[DFT-r2SCAN] Co4HfTaGe4 [Cmmm]: unit cell volume (20 atoms) = 278.6 Å³
[DFT-r2SCAN] KPt2P [P4/nmm]: unit cell volume (Z = 2) = 182.9 Å³
[r2SCAN+D4] LaPTe [Pnma]: unit cell volume (12 atoms) = 328.4 Å³
[DFT-PBEsol] AgRuGa [Pmmm]: unit cell volume (3 atoms) = 53.36 Å³
[DFT-PBEsol] Mn4Fe2PtNi3 [P4mm]: unit cell volume = 114.0 Å³, number of formula units Z = 1
[DFT-r2SCAN] Yb2P2O7 [C2/m]: unit cell volume = 293.3 Å³, number of formula units Z = 2, volume per atom = 13.33 Å³
[DFT-HSE06] Ca3MgTe4 [Cmmm]: unit cell volume (16 atoms) = 494.2 Å³
[DFT-r2SCAN] FeBeB [P-62m]: unit cell volume (Z = 3) = 68.49 Å³, volume per atom = 7.610 Å³
[DFT-PBEsol] In2Al4N3As3 [Cm]: unit cell volume = 417.6 Å³, number of atoms in the cell = 24, volume per atom = 17.40 Å³
[DFT-r2SCAN] Ti2N2O [Cmc21]: unit cell volume (20 atoms) = 327.1 Å³
[PET-OMat-S+D3(BJ) (machine-learned potential)] LiVIrAl [F-43m]: unit cell volume = 205.9 Å³, number of formula units Z = 4
[WC] 15R-ZnS [R3m]: unit cell volume (hexagonal axes, Z = 15) = 592.2 Å³
[PW91] rocksalt SnSb: unit cell volume (Z = 4) = 237.8 Å³
[DFT-PBEsol] Ni4Se [P-421c]: unit cell volume = 117.3 Å³, number of formula units Z = 2
[PBE+D3(BJ)] HfZrS2Se2 [P-3m1]: unit cell volume (6 atoms) = 137.8 Å³
[DFT-r2SCAN] Th6Mn23-type Lu6Fe23: unit cell volume = 1699 Å³, number of formula units Z = 4